First-principles data

rhombohedral perovskite Br3CsGe
functional: r²SCAN
remark: signs depend on the cell's orientation
SHG coefficient d33: 27.7 pm/V
SHG coefficient d31: 17.1 pm/V
SHG coefficient d22: -7.74 pm/V

Fe3GaSn2 (space group P6/mmm, #191)
functional: r²SCAN
remark: metallic, and in good metals electrons carry most of the heat
B/G: 1.70
longitudinal acoustic velocity: 4.98 km/s
transverse speed of sound: 2.86 km/s
Debye velocity: 3.17 km/s
characteristic Debye temperature Θ: 366 K
κ_min: 0.89 W/(m K)

La2PdPt (space group P2_1/m, #11)
functional: r²SCAN
partial DOS of La 5d states at EF per eV and La atom: 0.91
partial DOS of La 4f states at EF per eV and La atom: 0.091
partial DOS of Pd 4d states at EF per eV and Pd atom: 0.10
partial DOS of Pt 5d states at EF per eV and Pt atom: 0.11

MnO4Ti (space group P2_1/c, #14)
functional: r²SCAN+rVV10
theoretical band gap: 1.04 eV

SbSc3Se2 (space group P-3m1, #164)
functional: r²SCAN
ρ_calc: 5.22 g/cm^3
formation energy ΔEcp relative to the most competing phases: 40 meV/atom
cohesive energy (E_coh): 4.84 eV atom⁻¹
DOS(EF): 0.52 per eV per atom

GaIr2SnSr (space group P4/nmm, #129)
functional: r²SCAN
volume: 20.7 Å³/atom

BeCrS7Y3 (space group P6_3, #173)
functional: r²SCAN
effective mass of holes in the a–b plane: 1.3 m_0
mh* (∥ c): 0.73 m_0

Hf3Ir2Sc (space group Pmc2_1, #26)
functional: r²SCAN
unscreened free-carrier plasma energy ħω_p: 2.72 eV
smallest principal Drude plasma energy ħω_p: 2.23 eV
energy of the lowest plasmon mode: 15.08 eV
αs (opaque sample): 51 %
visible transmittance T_vis at a film thickness of 10 nm: 26 %
width of the photon-energy range with hyperbolic dispersion: 0.00 eV

FrP (space group P2_12_12_1, #19)
functional: r²SCAN+rVV10
hull distance: 18 meV/atom
ρ_calc: 5.81 g/cm^3
formation energy per atom including spin-orbit coupling: -0.504 eV atom⁻¹

MgRuGa2 (space group P21/c), 99Ru Mössbauer spectrum
functional: r²SCAN
δIS (Ru, rel. to Ru metal): -0.37 mm/s
quadrupolar coupling constant at the Ru nucleus: -0.41 mm/s
ruthenium electric field gradient (Vzz): -5.29 ×10²¹ V/m²
ηQ(Ru): 0.08

AsMnRh (space group P-62m, #189)
functional: r²SCAN
theoretical band gap: 0.00 eV

Ba4In2S5Se2 (space group P4/mbm, #127)
functional: r²SCAN+rVV10
rms vibrational amplitude of sulfur in the c direction at 298 K: 0.109 Å
square root of the mean-square displacement (MSD) of S along an axis normal to c at 298 K: 0.113 Å

Li2In3Ge3 (space group I-4m2)
functional: GGA-PBEsol
E_f: -0.14 eV atom⁻¹

Fe2O7Rb8(1 0 0) surface (space group P2_1/c, #14), O termination above Rb
functional: r²SCAN+U
filled surface-state level above Ev: 0.35 eV
depth of empty surface states below the conduction band minimum: 1.12 eV
half the trace of the surface stress tensor (tensile positive): 0.0 N/m

CoMoO6Sr2 (space group C2/m, #12), Mo 3d5/2 core electrons
functional: r²SCAN+U
binding energy relative to the valence band maximum: 231.31 eV

CrNa2Se4Ti (space group P2/m, #10)
functional: r²SCAN
minimum Cr–Se interatomic distance: 2.59 Å
minimum Ti–Se interatomic distance: 2.62 Å
minimum Na–Se interatomic distance: 2.93 Å

B4Ca2Ru5 (space group Fmmm, #69)
functional: r²SCAN
shear modulus μ: 61.8 GPa
Young's modulus: 165 GPa
Poisson ratio (ν): 0.34
ρ_calc: 6.87 g/cm^3
hydrostatic bulk modulus: 168 GPa
A^U: 0.86

W2C (010)/BP (110) interface
functional: r²SCAN+rVV10 with HSE06 band edges
remark: this method failed a lab check: a barrier's change between two metals on one substrate
Ec − EF at the interface: 1.45 eV
EF − Ev at the interface: 0.504 eV

AsSb3Sn2Zn2(0 0 1) surface (space group C2, #5), a half-occupied layer of Zn termination above Sb
functional: r²SCAN+rVV10
surface energy averaged over both terminations: 0.74 J/m²
average tensile surface stress (τ11 + τ22)/2: 1.2 N/m

Cu2CdGeTe4 (110) deposited on SiC (110) (F-43m), lattice match 2
functional: r²SCAN+rVV10 with HSE06 band edges
VBO (Cu2CdGeTe4 − SiC): 1.12 eV
CBO (Cu2CdGeTe4 − SiC): -0.580 eV

F6K5MnNbO5Zr (space group P4, #75)
functional: r²SCAN+U+rVV10
volume: 15.2 Å³/atom

Co5Mo2Rh (space group Amm2, #38)
functional: r²SCAN
volume scaling exponent of the magnetic moment: 2.38
hydrostatic bulk modulus: 231 GPa

TaCr2 on GaN(000-1)
functional: r²SCAN with HSE06 band edges
remark: this method failed its lab check
Ec − EF at the interface: 0.53 eV
EF − Ev at the interface: 2.62 eV

AsBiMg2O6 (space group R3, #146)
functional: r²SCAN
theoretical band gap: 3.02 eV

FeGe3Mn5 (space group P6_3/mcm, #193)
functional: r²SCAN
volume: 13.8 Å³/atom

francisite-type ClCu3O8Se2Y
functional: r²SCAN
band gap pressure coefficient: -7.3 meV/GPa
theoretical volume deformation potential of the band gap aV: 0.68 eV
theoretical volume deformation potential of the minimum direct band gap: -1.31 eV
volume scaling exponent of the magnetic moment: 0.07
hydrostatic bulk modulus: 93.9 GPa

η-Ni2OTi4
functional: vdW-DF-cx
K0: 184 GPa

Cl6Cs2Ge (space group Fm-3m, #225), Va_Cl
functional: r²SCAN+rVV10 with HSE06 band edges
trap level Et − Ev (1+/0): 2.53 eV
trap depth Ec − Et (1+/0): 0.94 eV
trap level Et − Ev (0/1-): 3.08 eV
trap depth Ec − Et (0/1-): 0.38 eV

AgAu7CuSn3 (space group Imm2, #44), ε_[010] = -1.2%, uniaxial
functional: GGA-PBEsol
theoretical band gap: 0.00 eV

Al3RhSc3Si2 (space group P-62m, #189)
functional: r²SCAN
volume-specific absorption cross-section σ_abs/V of a small sphere in H₂O (400–700 nm): 11 μm²/μm³
volume-specific absorption cross-section σ_abs/V of a small sphere in H₂O (700–1350 nm): 4.0 μm²/μm³

GeMg6O8 (space group Fm-3m, #225), F_O, reduced coordinates (0.23, 0, 0), position 24e
functional: r²SCAN with HSE06 band edges
PL band width W(300 K) for hole capture by the -1 state: 0.82 eV

Bi2MgVO6 (space group P21/c)
functional: r²SCAN+U
hull distance: 54 meV/atom
ρ_calc: 8.09 g/cm^3
formation energy per atom including spin-orbit coupling: -1.942 eV atom⁻¹